Calculated properties

* LiMn3Br8 (space group R-3m): r2SCAN+U+rVV10 ω_p 0.97 eV, RMS Fermi velocity 1.08 ×10⁵ m/s, resistivity–mean free path product (ρλ) 61.3 ×10⁻¹⁶ Ω m², ω_p,min 0.86 eV, largest principal plasma frequency 1.02 eV, ρλ along the most favorable axis 56.1 ×10⁻¹⁶ Ω m²
* Cs2NaP (space group P6_3/mmc): vdW-DF3-opt2 m_e* 0.15 m0
* C4H7N3O4S (space group P2_1/c): r2SCAN+rVV10 electron effective mass along b 3.1 m0, effective mass of electrons along the crystallographic a axis 5.8 m0
* Lu3SCl7 (space group P3m1): r2SCAN + spin-orbit coupling spin splitting ΔE_VB 3 meV, conduction-band spin splitting 0.00 meV
* CoGeN2 (space group P6_3/mmc): DFT (PBEsol) theoretical energy gap 0.00 eV
* TmNi2Ge2 (space group I4/mmm): r2SCAN meta-GGA ΔH_f -0.70 eV atom⁻¹
* FeSiB metallic glass (atomic ratio Fe:Si:B = 63:15:22): r2SCAN meta-GGA (remark: a learned potential made the glass) gravimetric density 6.730 g/cm^3, mean coordination 11.845, average nearest-neighbor bond length 2.443 Å, energy of formation from the elements -0.055 eV atom⁻¹
* Cs3AuBr2 (space group I4/mmm), in the Cs3AuI2 lattice: HSE06 hybrid DFT theoretical energy gap 3.40 eV
* hP12-WB2, evaluated at temperature T = 600 K: r2SCAN meta-GGA frequency below which phonons contribute 50% of κ_L 111 cm^-1, frequency below which phonons contribute 90% of κ_L 187 cm^-1
* cubic SiGe(110)/α-CaF2(110) interface: r2SCAN+rVV10 work of separation W_sep 0.82 J m-2, shortest nearest-neighbour distance across the interface 1.79 Å, interface dipole potential step ΔV 3.73 eV
* Mg14BiSb (space group P-6m2): r2SCAN meta-GGA mean Mg Bader volume 13.5 Å^3, mean Bi Bader volume 53.2 Å^3, mean Sb Bader volume 52.1 Å^3
* Sc2Mg8Ag (space group P4/mmm): r2SCAN meta-GGA Sc 3d projected DOS at the Fermi level (states/eV per Sc atom) 1.49, Ag 4d projected DOS at the Fermi level (states/eV per Ag atom) 0.027